AgCaSbTe3 [#11], Ag-on-Ca antisite (Ag_Ca), Δμ at the growth limit of lowest defect ΔHf
functional: r2SCAN+rVV10 with HSE06 band edges
formation energy with Fermi level at valence band top (charge 0): 0.37 eV
formation energy with Fermi level at valence band top (charge -1): 0.37 eV
formation energy with Fermi level at valence band top (charge -2): 2.01 eV
formation energy with Fermi level at valence band top (charge -3): 3.38 eV

Ge2O6Ti [#15], Ti self-interstitial (Ti_i), Δμ at the growth limit of lowest defect ΔHf
functional: r2SCAN with HSE06 band edges
remark: further charges may be stable
formation energy with Fermi level at valence band top (charge +4): -10.08 eV
formation energy with Fermi level at valence band top (charge +3): -7.98 eV
formation energy with Fermi level at valence band top (charge +2): -4.25 eV